Calculated properties

When HgGa2SiP4 in I-42m is calculated with HSE, the magnetic moment per formula unit is 0.00 μB. We ran r²SCAN on CuInGeSiAs4 in I-4 and found that its magnetic moment per formula unit is 0.00 μB. We ran r²SCAN+rVV10 on K2BeGe3 in Imm2 and found that its magnetic moment per formula unit is 0.00 μB. When Mg4Fe6MoO16 in Fmm2 is calculated with PBE+U, the magnetic moment per formula unit is 0.00 μB. We ran r²SCAN on Zr2Fe3Al in P63/mmc and found that its magnetic moment per formula unit is 0.00 μB. We ran PBE+D3(BJ) on CuHgCl4 in P-4m2 (remark: another spin order may be lower) and found that its magnetic moment per formula unit is 1.00 μB. When Ta2Si2N5 in P-6m2 is calculated with r²SCAN+rVV10, the magnetic moment per formula unit is 0.74 μB. We ran r²SCAN+rVV10 on PdGaS3 in R-3m and found that its magnetic moment per formula unit is 0.00 μB. We ran TASK on MoTlF6 in Fm-3m (remark: another spin order may be lower) and found that its magnetic moment per formula unit is 1.00 μB. When Co3ZnF8 in P2/m is calculated with GGA-PBE (remark: another spin order may be lower), the magnetic moment per formula unit is 9.0 μB. When Cs2NiAs2 in Ibam is calculated with r²SCAN, the magnetic moment per formula unit is 0.00 μB. When TiTe5 in Cmmm is calculated with PBEsol+SOC (remark: another spin order may be lower), the magnetic moment per formula unit is 0.89 μB. When Ni4FeS4 in I-42m is calculated with r²SCAN, the magnetic moment per formula unit is 0.1 μB. We ran r²SCAN on RbRe2O6 in Fd-3m and found that its magnetic moment per formula unit is 2.99 μB. We ran r²SCAN on Si17O6N14 in P21 and found that its magnetic moment per formula unit is 0.00 μB. We ran revTPSS on PtGa4 in Im-3m and found that its magnetic moment per formula unit is 0.00 μB. When CoNiCu9Al in P3m1 is calculated with r²SCAN (remark: another spin order may be lower), the magnetic moment per formula unit is 1.75 μB. When Ca2RuNbO6 in P4/mmm is calculated with PW91 (remark: another spin order may be lower), the magnetic moment per formula unit is 1.15 μB. We ran DFT-LDA on Mn2GeI6 in P-31m (remark: not the ground state) and found that its magnetic moment per formula unit is 10.00 μB. We ran GGA-PBE on FeO in P42/mmc (remark: not the ground state) and found that its magnetic moment per formula unit is 2.09 μB. We ran r²SCAN+U on LaCr3Ti4O12 in Im-3 and found that its magnetic moment per formula unit is 13.0 μB. When Co3Ni in P4/mmm is calculated with HSE12, the magnetic moment per formula unit is 6.39 μB. When HfTi2CrC4 in C2/m is calculated with GGA-PBEsol (remark: another spin order may be lower), the magnetic moment per formula unit is 1.1 μB. We ran GGA-PBE on rock salt PaN and found that its magnetic moment per formula unit is 0.00 μB. We ran r²SCAN on MgMn2Hg2Te5 in Imm2 (remark: not the ground state) and found that its magnetic moment per formula unit is 10.0 μB. When LaCoPO in P4/nmm is calculated with MS0, the magnetic moment per formula unit is 0.54 μB. We ran r²SCAN+D4 on 1T-VSe2 in P-3m1 (remark: the magnetic order is undecided) and found that its magnetic moment per formula unit is 1.08 μB. When Y3AlPo6 in Cmc21 is calculated with r²SCAN, the magnetic moment per formula unit is 0.00 μB. When Li2HF in P-3m1 is calculated with r²SCAN, the magnetic moment per formula unit is 0.00 μB. When MnAu2Ag6 in P-1 is calculated with PBEsol+SOC (remark: another spin order may be lower), the magnetic moment per formula unit is 4.20 μB. When Mn5Ge2 in C2/c is calculated with GGA-PBEsol (remark: doubtful; another spin order may be lower), the magnetic moment per formula unit is 1.13 μB. When WRuO4 in P-6m2 is calculated with PBE+D3(BJ) (remark: another spin order may be lower), the magnetic moment per formula unit is 0.76 μB.